First-principles data

1. hexagonal As2BaCaPt [P63mc]: DFT (r2SCAN) volume of the conventional unit cell 259.0 Å³, number of atoms in the cell 10, volume per atom 25.90 Å³
2. triclinic CdGe2O5 [P-1]: hybrid DFT (HSE06) volume of the conventional unit cell 181.1 Å³, number of atoms in the cell 16, volume per atom 11.32 Å³
3. BaAl2ZrO6 [P-3m1]: r2SCAN+rVV10 volume of the conventional unit cell (10 atoms) 126.8 Å³, volume per atom 12.68 Å³
4. cubic InLiPdZn [F-43m]: DFT (r2SCAN) volume of the conventional unit cell 250.4 Å³, number of atoms in the cell 16, volume per atom 15.65 Å³
5. cubic CeP12Ru4 [Im-3]: PET-OMat-S (machine-learned potential) volume of the conventional unit cell (34 atoms) 528.4 Å³
6. orthorhombic BHfNTi [Cmcm]: DFT (r2SCAN) volume of the conventional unit cell 177.4 Å³, number of atoms in the cell 16
7. hexagonal Cu3Mo2Ni [P-6m2]: DFT (PBEsol) volume of the conventional unit cell (Z = 1) 76.63 Å³
8. tetragonal AlAu2InTe4 [I-4]: r2SCAN+rVV10 volume of the conventional unit cell 498.1 Å³, number of formula units Z 2
9. rhombohedral InO2Rb [R3m]: DFT (PBEsol) volume of the conventional unit cell (hexagonal axes) 185.7 Å³, number of atoms in the cell 12, volume per atom 15.47 Å³
10. Dy2NCl3 [Pbcn]: r2SCAN+rVV10 volume of the conventional unit cell 512.4 Å³, number of formula units Z 4
11. LiMg [P4/mmm]: PET-OMAD-S (machine-learned potential) (remark: doubtful) volume of the conventional unit cell 39.60 Å³, number of atoms in the cell 2
12. trigonal Au6La2Si [P-3m1]: HISS volume of the conventional unit cell (Z = 1) 192.2 Å³, volume per atom 21.36 Å³
13. monoclinic Hf2SSe2Te [Pm]: r2SCAN+D3(BJ) volume of the conventional unit cell 157.7 Å³, number of formula units Z 1, volume per atom 26.29 Å³
14. monoclinic CCo2La2Si2 [C2/m]: PET-OMat-S (machine-learned potential) volume of the conventional unit cell (Z = 2) 248.4 Å³
15. orthorhombic HgS2Se2Zn3 [Pmm2]: PBEsol+D3(BJ) volume of the conventional unit cell (8 atoms) 176.2 Å³, volume per atom 22.03 Å³
16. hexagonal FeGe [P6/mmm]: HSE06+D3 volume of the conventional unit cell 89.52 Å³, number of formula units Z 3
17. orthorhombic AgI2O8V [Pccn]: r2SCAN+D4 volume of the conventional unit cell 2615 Å³, number of formula units Z 16
18. tetragonal Al2NiPt [I-4m2]: rVV10 volume of the conventional unit cell 110.5 Å³, number of formula units Z 2
19. hexagonal Cs6NaSbTe [P-6]: DFT (r2SCAN) volume of the conventional unit cell (Z = 1) 550.5 Å³, volume per atom 61.17 Å³
20. tetragonal Pb4SnTe5 [I4/mmm]: MACE-MPA-0 (machine-learned potential) volume of the conventional unit cell 697.8 Å³, number of formula units Z 2, volume per atom 34.89 Å³
21. orthorhombic O8Si3Ti [Immm]: SevenNet-l3i5 (machine-learned potential) volume of the conventional unit cell 206.9 Å³, number of formula units Z 2
22. Pd2Al [I4/mmm]: PET-MAD-S 1.6 (machine-learned potential) volume of the conventional unit cell (Z = 2) 86.32 Å³, volume per atom 14.39 Å³
23. orthorhombic YOCl (yttrium oxide chloride) [Pmmn]: r2SCAN+D4 volume of the conventional unit cell 131.6 Å³, number of formula units Z 2
24. vaesite (nickel disulphide): DFT (PBE) volume of the conventional unit cell 177.4 Å³, number of formula units Z 4